r²SCAN+U+rVV10 run on Cs2RbNiBr6 in P-3m1 finished: density of states at the Fermi level = 0.22 per eV per atom
r2SCAN run on Hf2Co3NiSi4 in C222 finished: K0 = 202 GPa
r2SCAN run on ZrNbRh6 in P63/mmc (remark: metallic, and in good metals electrons carry most of the heat) finished: Pugh ratio (K/G) = 1.96, speed of longitudinal sound waves = 6.13 km/s, transverse acoustic velocity = 3.38 km/s, Debye sound velocity vD = 3.77 km/s, Debye temperature TD = 457 K, κph,min = 1.2 W m-1 K-1
r2SCAN run on CrFeRuGe in F-43m finished: volume-normalized absorption cross section of a small nanosphere in water (400–700 nm) = 7.4 μm²/μm³, volume-normalized absorption cross section of a small nanosphere in water (700–1350 nm) = 2.4 μm²/μm³
r2SCAN run on Nb12Rh3Ir in Pmmm finished: density of states at the Fermi level = 0.55 per eV per atom
r2SCAN run on Pt5ZnAs in P4/mmm finished: average vibrational frequency of the platinum atoms = 110 cm^-1, average vibrational frequency of the zinc atoms = 133 cm^-1, average vibrational frequency of the arsenic atoms = 187 cm^-1
r2SCAN run on Fe2Ni3Al in Cmmm finished: principal component of the electric field gradient at the aluminum site = 0.20 ×10²¹ V/m², EFG asymmetry parameter η at the Al site = 0.45, magnitude of CQ(Al) = 0.694 MHz, maximum aluminum nuclear quadrupole resonance (NQR) frequency = 0.201 MHz
r2SCAN run on Sc3Ni2 in P4/mbm finished: heat of formation = -0.34 eV atom⁻¹
r²SCAN+rVV10 run on lanthanum ditelluride in Immm finished: heat of formation = -1.56 eV atom⁻¹
LDA run on Sc5Ag4Tl in P4/mmm finished: cell volume per atom = 19.3 Å3/atom
r2SCAN run on SrCuZn(PO4)2 in P-1 finished: Pugh ratio (K/G) = 2.03, speed of longitudinal sound waves = 5.91 km/s, transverse acoustic velocity = 3.22 km/s, Debye sound velocity vD = 3.60 km/s, Debye temperature TD = 472 K, κph,min = 1.3 W m-1 K-1
r2SCAN run on trinickel carbide in R-3c, (01-12) slab, Ni termination above C and, on the other side, Ni termination above Ni and C finished: averaged surface energy E_surf = 2.00 J/m², average isotropic surface stress (positive = tensile) = 1.5 N/m